Simulation summary

Nb2TaLiO8 (Cm) | SevenNet-0 (machine-learned potential) | volume 13.9 Å³/atom
IrNiCo2 (P2/m) | r2SCAN + spin-orbit coupling | spin magnetisation 1.24 T
Pu2ScLiO8 (Cmmm) | r2SCAN meta-GGA | formation enthalpy -2.83 eV per atom
Mg4Pd2Cu (R-3m) | r2SCAN meta-GGA | modulus of rigidity (G) 25.1 GPa | E-modulus 67.8 GPa | Poisson's ratio 0.35 | ρ_calc 5.08 g/cm^3 | hydrostatic bulk modulus 74.2 GPa | AU 0.19
Hf2ScN3 (Immm) | r2SCAN meta-GGA | volume 11.5 Å³/atom
NbTaHf2Ge2 (Immm) | r2SCAN meta-GGA | ratio of absorption cross-section to particle volume for a small sphere suspended in water at wavelengths of 400 to 700 nm 13 μm²/μm³ | ratio of absorption cross-section to particle volume for a small sphere suspended in water at wavelengths of 700 to 1350 nm 4.9 μm²/μm³
PdSrSi (P63/mmc) | optPBE-vdW | min. optical phonon freq. at Γ (imag. as negative) 65.15 1/cm
Rh3GeBi2 (Cmc21), (100) face, 11.6 Å film | optB88-vdW | work function Φ 4.46 eV
AlLaCaO4 (I4mm) | r2SCAN meta-GGA | number of electrons in occupied 5d states per La atom 1.2 | mean energy of the filled lanthanum 5d states measured from the valence band edge -2.41 eV | number of electrons in occupied 4f states per La atom 0.2 | mean energy of the filled lanthanum 4f states measured from the valence band edge -1.56 eV | number of electrons in occupied 3p states per Al atom 0.7 | mean energy of the filled aluminum 3p states measured from the valence band edge -3.79 eV
C12H8Ag2N4 (C2/c) | r2SCAN+rVV10 | elastic constant C44 4.2 GPa | elastic constant C55 18.2 GPa | elastic constant C66 29.8 GPa | elastic constant C15 -21.1 GPa | elastic constant C25 -15.1 GPa | elastic constant C35 -13.0 GPa
Ag2MnGeTe4 (I-42m) | r2SCAN+rVV10 | B/G ratio 3.52 | longitudinal wave speed cL 3.32 km s⁻¹ | shear wave velocity 1.51 km s⁻¹ | average sound speed v_avg 1.70 km s⁻¹ | Debye temperature θD 162 K | glass limit of κ_lat 0.36 W/(m·K)
AlAuTa2 (Pmmm) | r2SCAN meta-GGA | real permittivity ε′ at 633 nm -0.15 | imaginary part of the dielectric function at 633 nm 21
VK4Br6 (R-3c) | r2SCAN+U+rVV10 shifted to the HSE06 gap | n(0) 1.71 | electronic contribution to the dielectric constant 2.92 | optical constant n at 589 nm 1.74 | long-wavelength birefringence 0.005 | birefringence at 589 nm 0.006 | Abbe number Vd 36
Co3MnTa2 (R-3m) | r2SCAN meta-GGA | density of states at the Fermi level with spin-orbit coupling 1.09 per eV per atom | binding energy per atom relative to free atoms (SOC included) 5.49 eV per atom
TaRhPt2 (P4/mmm) | SevenNet-l3i5 (machine-learned potential) | elastic modulus C44 74.62 GPa | Voigt-Reuss-Hill Poisson ratio ν_VRH 0.384 | vL (polycrystal) 4.529 km s⁻¹ | transverse wave speed cT in a polycrystalline solid 1.969 km s⁻¹ | ΘD (elastic) 264.7 K
V5NiSi2 (P-4m2) | PET-OMat-S (machine-learned potential) | elastic modulus C44 60.96 GPa | Voigt-Reuss-Hill Poisson ratio ν_VRH 0.321 | vL (polycrystal) 6.771 km s⁻¹ | transverse wave speed cT in a polycrystalline solid 3.476 km s⁻¹ | ΘD (elastic) 496.7 K
KZnCO3F (P-6c2) | r2SCAN meta-GGA | constant-volume specific heat capacity at 298 K 0.680 J g⁻¹ K⁻¹
CuSnO5As (C2/c) | r2SCAN meta-GGA | imaginary part of the interband dielectric function at 0.5 eV 4.5 | imaginary part of the interband dielectric function at 0.75 eV 3.7 | imaginary part of the interband dielectric function at 1 eV 2.6 | imaginary part of the interband dielectric function at 1.25 eV 1.8 | imaginary part of the interband dielectric function at 1.5 eV 1.4 | imaginary part of the interband dielectric function at 2 eV 1.0
AuYSrS3 (C2/m) | HSE06 hybrid DFT | computed energy band gap 0.85 eV
stannous fluoride (SnF2) (Cc) | r2SCAN+rVV10 | electron effective mass m* 0.74 m0
Pt2CoTe6 (C2/m) | r2SCAN+rVV10 | ratio of absorption cross-section to particle volume for a small sphere suspended in water at wavelengths of 400 to 700 nm 14 μm²/μm³ | ratio of absorption cross-section to particle volume for a small sphere suspended in water at wavelengths of 700 to 1350 nm 5.1 μm²/μm³
IrBaO4 (C2/c) | vdW-DF-C09 | density of states within about 0.4 eV of the Fermi energy 0.511 states/eV per atom | spin polarization around the Fermi energy 33.20 % | largest atomic spin magnetic moment 0.442 μ_B
Ni2PdHf3 (P4/mmm) | HSE06 hybrid DFT | density of states within about 0.2 eV of the Fermi energy 0.654 states/eV per atom | Voigt–Reuss–Hill shear modulus 50.42 GPa | modulus of elasticity (Hill average) 136.6 GPa | elastic modulus C11 242.8 GPa | elastic modulus C12 96.06 GPa | elastic modulus C13 121.3 GPa
WFeP2 (P63/mmc) | r2SCAN meta-GGA | magnitude of ms(Fe) with SOC 1.79 μ_B